Calculated properties

[r²SCAN] Ca3Pd9GeB2 (space group P-3m1, no. 164): unit-cell volume = 255.2 Å³, number of atoms in the cell = 15
[SevenNet-l3i5 (machine-learned potential)] HfTi2Cr2N5 (space group R3m): unit cell volume (hexagonal axes) = 289.8 Å³, number of atoms in the cell = 30
[r²SCAN] Nb5MoC3As3 (space group P3m1): cell volume (Z = 1) = 169.8 Å³
[GGA-PBEsol] hcp Sc (space group P63/mmc, no. 194): cell volume V = 47.27 Å³, number of atoms in the cell = 2
[GGA-PBE] KLaO2 (space group R-3m, no. 166): unit cell volume (hexagonal axes) = 227.8 Å³, number of atoms in the cell = 12
[GGA-PBE] TiAgAl2 (space group R3m, no. 160): volume of the conventional unit cell (hexagonal axes, 12 atoms) = 201.6 Å³
[HSE] PdCu5 (space group P-62m, no. 189): unit-cell volume = 75.47 Å³, number of atoms in the cell = 6
[GGA-PBE] Ca2BiO2(AsO4) (space group Cmc21): conventional cell volume (40 atoms) = 610.8 Å³
[GGA-PBEsol] ZnGaAl (space group R-3m, no. 166): volume of the conventional unit cell (hexagonal axes, Z = 6) = 317.9 Å³
[PET-OMat-S (machine-learned potential)] RuFeIr6 (space group P4/mmm): unit cell volume (8 atoms) = 113.0 Å³, volume per atom = 14.12 Å³
[PET-MAD-S 1.6 (machine-learned potential)] LiNiO6I (space group P312, no. 149): volume of the unit cell = 97.89 Å³, number of formula units Z = 1
[vdW-DF3-opt2] Sn3ZnO4 (space group Amm2, no. 38): unit cell volume (Z = 2) = 284.1 Å³, volume per atom = 17.75 Å³
[GGA-PBEsol] Hf4O5 (space group I4/m, no. 87): volume of the unit cell (18 atoms) = 207.8 Å³
[GGA-PBE] OsFe3B4 (space group Pm): volume of the conventional unit cell (Z = 1) = 68.76 Å³
[rVV10] Mn3BN3 (space group P4/mmm, no. 123): cell volume V = 64.68 Å³, number of atoms in the cell = 7
[r²SCAN] HfWN2 (space group P63/mmc): cell volume V = 86.72 Å³, number of atoms in the cell = 8, volume per atom = 10.84 Å³
[MACE-MPA-0 (machine-learned potential)] AlSb (space group Immm, no. 71): conventional cell volume (4 atoms) = 92.88 Å³, volume per atom = 23.22 Å³
[HSE] Mg3HgZn2S2Se4 (space group P1): unit-cell volume = 293.8 Å³, number of formula units Z = 1, volume per atom = 24.49 Å³
[r²SCAN] TaIrCuAl (space group F-43m, no. 216): cell volume (Z = 4) = 233.4 Å³
[BLYP] Zr2SnC MAX phase (space group P63/mmc, no. 194): cell volume V = 151.5 Å³, number of atoms in the cell = 8, volume per atom = 18.94 Å³
[GGA-PBE] Zr2NbN3 (space group Immm, no. 71): unit cell volume = 139.9 Å³, number of formula units Z = 2
[MACE-MPA-0 (machine-learned potential)] BeB2C2 (space group Pnnm, no. 58): cell volume V = 78.43 Å³, number of formula units Z = 2, volume per atom = 7.843 Å³
[r²SCAN] Ti2CO (space group P4/mmm, no. 123): cell volume = 39.39 Å³, number of atoms in the cell = 4
[GGA-PBEsol] Cu2NiAl (space group I4/mmm, no. 139): conventional cell volume = 92.56 Å³, number of formula units Z = 2, volume per atom = 11.57 Å³